First-principles data

1. TiN, spin-orbit: if heavy: r²SCAN smallest principal value of the phonon-limited resistivity tensor at 300 K 16.48 μΩ·cm, resistivity anisotropy ρ_max/ρ_min 1.00, Ziman resistivity ρe-ph at T = 77 K (r²SCAN plus SOC correction, if any) 1.19 μΩ·cm, d ln ρe-ph/dT at T = 300 K (r2SCAN, SOC-corrected where applicable) 0.435 % per K, r2SCAN Drude scattering time τ of electrons at 300 K, including any SOC correction 4.8 fs, plasma frequency (r2SCAN, with any SOC correction) 7.86 eV